{"formula": "Ti5GeSb2", "sg": "I4/mcm", "case": "(101) surface, ending in Ti over Sb", "xc": "r2SCAN", "electron work function [eV]": 3.88}
{"formula": "discandium carbide", "sg": "R-3m", "case": "(10-14) surface", "xc": "r2SCAN", "electron work function [eV]": 3.11}
{"formula": "calcium tetraboride", "sg": "P4/mbm", "case": "(110) surface, Ca2B2-terminated, with B beneath", "xc": "r2SCAN", "electron work function [eV]": 3.11}
{"formula": "CaIn2SnBi2", "sg": "Pmc21", "case": "(010) surface, 10.7-Å-thick slab", "xc": "N12", "electron work function [eV]": 2.32}
{"formula": "SrPd2Al5", "sg": "Immm", "case": "(100) surface", "xc": "r2SCAN", "electron work function [eV]": 4.00}
{"formula": "Cr4SnS8", "sg": "F-43m", "case": "(001) surface, 10.0-Å-thick slab", "xc": "TM", "remark": "doubtful", "electron work function [eV]": 5.23}
{"formula": "Cu4O3(O2)", "sg": "P-4m2", "case": "(100) surface", "xc": "PBEsol", "electron work function [eV]": 4.69}
{"formula": "V3Re", "sg": "Fm-3m", "case": "(210) surface", "xc": "r2SCAN", "electron work function [eV]": 3.99}
{"formula": "Ca5Ag2Ga", "sg": "I4/mcm", "case": "(110) surface, Ca4Ag2-terminated, with Ag beneath", "xc": "r2SCAN", "electron work function [eV]": 3.05}
{"formula": "Hf2TiN", "sg": "P63/mmc", "case": "(10-13) surface", "xc": "r2SCAN", "electron work function [eV]": 4.06}
{"formula": "LaRuGe3", "sg": "I4mm", "case": "(101) surface, terminated by half a layer of La, with Ge beneath", "xc": "r2SCAN", "electron work function [eV]": 3.19}
{"formula": "Sr3CuZn2Si3", "sg": "Cmcm", "case": "(011) surface", "xc": "r2SCAN", "electron work function [eV]": 3.35}
{"formula": "Sc3S4", "sg": "C2/m", "case": "(31-1) surface", "xc": "r2SCAN", "electron work function [eV]": 3.65}
{"formula": "Hf3Ti2Al3", "sg": "P63/mcm", "case": "(21-30) surface", "xc": "r2SCAN", "electron work function [eV]": 4.18}
{"formula": "LiRhAl2", "sg": "Fm-3m", "case": "(111) surface", "xc": "r2SCAN", "electron work function [eV]": 3.33}
{"formula": "In2IrO6", "sg": "P42/mnm", "case": "(100) surface, O-terminated, with 2 O beneath", "xc": "r2SCAN", "electron work function [eV]": 6.96}
{"formula": "MnCoGa", "sg": "P-3m1", "case": "(10-12) surface", "xc": "r2SCAN", "electron work function [eV]": 4.29}
{"formula": "MoAl5", "sg": "R-3c", "case": "(11-26) surface", "xc": "r2SCAN", "electron work function [eV]": 4.30}
{"formula": "Nb7Mo", "sg": "P4/mmm", "case": "(001) surface, Nb-terminated, with Nb, Nb, Nb and Nb beneath", "xc": "r2SCAN", "electron work function [eV]": 3.56}
{"formula": "BaPt3", "sg": "R-3m", "case": "(10-11) surface, ending in Pt over Ba", "xc": "r2SCAN", "electron work function [eV]": 3.68}
{"formula": "Fe5Co4Ge", "sg": "C2/m", "case": "(20-1) surface", "xc": "r2SCAN", "electron work function [eV]": 4.35}
{"formula": "beta-moly disilicide", "sg": "P6222", "case": "(0001) surface, MoSi2-terminated, with MoSi2 beneath", "experiment": "MoSi2 (I4/mmm): work function = 4.73 eV", "xc": "r2SCAN", "electron work function [eV]": 4.12}
{"formula": "ScMn2BC", "sg": "Cmcm", "case": "(100) surface", "xc": "r2SCAN", "electron work function [eV]": 3.81}
{"formula": "MnSbTe", "sg": "P3m1", "case": "two-dimensional (2D) nanosheet, 2 layers thick", "xc": "HSE06", "remark": "doubtful", "electron work function [eV]": 5.16}